Ti2ReGa2 in P4/mbm by optB86b-vdW → mean density of states in a window of roughly ±0.2 eV centred on E_F 0.405 states/eV per atom